Computed values

Crystal; Space group; Method; Reflectance (450 nm) [%]; Reflectance (550 nm) [%]; Reflectance (633 nm) [%]; Reflectance (650 nm) [%]
MnAu3; I4/mmm; r2SCAN; 55; 59; 60; 60
Ta4Nb3; #166; r2SCAN; 48; 43; 47; 52
Ni2IrGa; #123; r2SCAN; 58; 59; 56; 57
Ba2Ga3Al5; #72; r2SCAN; 64; 61; 57; 56
Cu5AuAl2; #55; r2SCAN; 51; 48; 71; 77
Zr2TaRu3; #65; r2SCAN; 51; 51; 51; 51
Mg2IrGa6; #164; r2SCAN; 56; 61; 62; 64
AuBi2Sb2; C2/m; r2SCAN+rVV10; 88; 89; 90; 90